Mg4Pd4Pt5 [I4/m] by r2SCAN -> absolute value of the nuclear quadrupole coupling constant of palladium 47.8 MHz, frequency of the uppermost Pd NQR line 13.9 MHz
Ni3PdPt3 [R-3] by r2SCAN -> absolute value of the nuclear quadrupole coupling constant of palladium 23.0 MHz, frequency of the uppermost Pd NQR line 6.91 MHz
Fe2ScSnO6 [P1] by HSE06 -> high-frequency relative permittivity 4.59, index of refraction (n) 2.14, birefringence Δn 0.067, reflectance in the transparent region below the gap 0.132, electronic polarizability volume 14.7 Å³ per formula unit
Ga2TeS2 [I4_1md] by r2SCAN -> NLO coefficient d_powder 5.95 pm/V, max. d_SHG (all polarizations parallel) 11.1 pm/V, Miller coefficient 0.047 pm/V
LaNiAuAl2 [P4/nmm] by r2SCAN -> number of 5d electrons per lanthanum atom in filled states 2.2, occupied La 5d band centre relative to E_F -2.47 eV, number of 4f electrons per lanthanum atom in filled states 0.2, occupied La 4f band centre relative to E_F -1.82 eV, number of 3d electrons per nickel atom in filled states 8.9, occupied Ni 3d band centre relative to E_F -1.93 eV
In2S3 [R-3] by r2SCAN -> energy above the ground-state hull 43 meV/atom, cohesive energy of the solid 3.46 eV atom⁻¹, calculated density 4.68 g/cm^3 [experimental value: In2S3 (I41/amd): cohesive energy = 3.45 eV per atom (heats of formation); In2S3 (β, I41/amd): density = 4.63 g/cm³ (300 K)]
ScBr3 [R-3] by r2SCAN+rVV10 -> m_n* parallel to the (001) plane 2.8 mₑ, electron effective mass along c 14 mₑ
K2NbBr4Cl2 [C2/m] by r2SCAN+rVV10 -> energy above the ground-state hull 0.0 meV/atom, cohesive energy of the solid 3.57 eV atom⁻¹, calculated density 3.53 g/cm^3
SrEu2SbI3 [P4/mmm] by r2SCAN+rVV10 -> enthalpy of formation -1.69 eV atom⁻¹
Sr5O(PO4)3 [P6_3/m] by r2SCAN -> largest phonon frequency in the Brillouin zone 1099 cm^-1, mean vibrational frequency 411 cm^-1, Debye temperature from the first moment of the phonon density of states 788 K, maximum phonon gap 342 cm^-1, ZPE 76.4 meV/atom, specific isochoric heat capacity c_v at T = 298 K 0.509 J g⁻¹ K⁻¹
BaAgBiSe3 [P2_1/m], mobile electrons by r2SCAN + spin-orbit coupling (remark: The undoped crystal's own electrons and holes change the coefficient by 10 μV/K or more up to 10¹⁸ per cm³ at 600 K and up to 10¹⁹ at 900 K, and the second set's often at heavier doping and lower temperature too. Those values hang on the gap, and on giving electrons and holes the same relaxation time. r2SCAN usually makes a gap too narrow. HSE06 gives these bands a gap of 1.00 eV) -> absolute Seebeck coefficient S(T = 300 K) at doping level N = 1e+18 cm⁻³ -449 μV/K, absolute Seebeck coefficient S(T = 300 K) at doping level N = 1e+19 cm⁻³ -255 μV/K, absolute Seebeck coefficient S(T = 300 K) at doping level N = 1e+20 cm⁻³ -82 μV/K, absolute Seebeck coefficient S(T = 300 K) at doping level N = 1e+21 cm⁻³ -6 μV/K
ZnInGaO4 [R3m], Sb(In), in the growth environment that most promotes this defect by r2SCAN with HSE06 band edges (remark: further charges may be stable) -> ΔE_f(q = +2) with the Fermi energy at the VBM -4.60 eV